Simulation summary

## AgCa2Pt [#11]
DFT (r2SCAN) results
remark: metallic, and in good metals electrons carry most of the heat
electronic thermal conductivity κe at 300 K estimated using the Wiedemann-Franz law: 67 W m-1 K-1
ratio of bulk to shear moduli (K/G): 2.27
longitudinal speed of sound: 3.59 km s⁻¹
sound velocity vT (shear mode): 1.89 km s⁻¹
average sound speed v_avg: 2.12 km s⁻¹
Debye temperature θD: 217 K
minimum lattice thermal conductivity: 0.49 W m-1 K-1